At the r²SCAN level, Ge2PtY3 (Pnma, #62) shows a cell volume V (Z = 4) of 563.0 Å³ and a volume per atom of 23.46 Å³.
According to r2SCAN+rVV10, MgNi2Sc3 (P4/mmm, #123) has a unit-cell volume of 108.6 Å³ and a number of formula units Z of 1.
According to SevenNet-0 (machine-learned potential), AlF5Fe (Immm, #71) has a unit-cell volume (14 atoms) of 172.0 Å³ and a volume per atom of 12.29 Å³.
According to r2SCAN+D3(BJ), CBr3F (Pnma) has a unit cell volume of 521.5 Å³ and a number of atoms in the cell of 20.
At the PET-MAD-S 1.6 (machine-learned potential) level, At3CsKRb (C2/m, #12) shows a volume of the unit cell (Z = 4) of 1363 Å³.
According to GGA-PBEsol, Ga2La2Se3Te (Pm, #6) has a unit-cell volume of 198.9 Å³, a number of formula units Z of 1 and a volume per atom of 24.86 Å³.
According to r2SCAN+rVV10, IP7Sr2 (P213, #198) has a volume of the conventional unit cell (Z = 4) of 985.2 Å³.
According to HSE06+D3, cubic SrTiO3 (Pm-3m) has a unit-cell volume of 57.60 Å³ and a number of formula units Z of 1.